r²SCAN+rVV10 predicts that antifluorite disodium telluride has a unit cell volume of 379.3 Å³ and a number of formula units Z of 4.
PET-MAD-S 1.6 (machine-learned potential) predicts that B2 ZnTi (Pm-3m) has a conventional cell volume of 30.63 Å³, a number of formula units Z of 1 and a volume per atom of 15.32 Å³.
PBEsol gives B2 AuMg a volume of the conventional unit cell (Z = 1) of 34.52 Å³.
r²SCAN predicts that GeSe2S (Pna21) has a volume of the conventional unit cell of 437.6 Å³ and a number of atoms in the cell of 16.
r²SCAN gives Sn6CuY2 (Cmmm) a unit-cell volume (Z = 2) of 444.6 Å³.
r²SCAN gives CuNa3O2 (P42/mnm) a unit cell volume (24 atoms) of 400.3 Å³.
r²SCANh gives MgZnO2 (P3m1) a unit cell volume of 140.8 Å³ and a number of formula units Z of 3.
PBE gives Ba4B11O20F (Cmc21) a conventional cell volume (144 atoms) of 1813 Å³.
HSEsol predicts that CsTlCa2Br6 (Fm-3m) has a conventional cell volume of 1420 Å³ and a number of atoms in the cell of 40.
PBE predicts that SrTiO3 (P4/mbm) has a unit cell volume of 122.3 Å³ and a number of formula units Z of 2.
PBEsol predicts that MgPbHg2Te4 (I-42m) has a unit-cell volume (Z = 2) of 593.5 Å³ and a volume per atom of 37.09 Å³.
r²SCAN gives Ni5Co3 (Pmm2) a volume of the conventional unit cell (8 atoms) of 84.64 Å³.
LDA predicts that GaZnSiN3 (Cc) has a conventional cell volume (Z = 4) of 251.6 Å³.
r²SCAN predicts that ZnCdSi2As4 (I-4) has a unit cell volume of 363.0 Å³ and a number of formula units Z of 2.
LDA predicts that perovskite AlTi3C has a cell volume of 69.39 Å³ and a number of atoms in the cell of 5.
PBEsol predicts that AlBAs2 (R3m) has a unit cell volume (hexagonal axes) of 218.1 Å³ and a number of atoms in the cell of 12.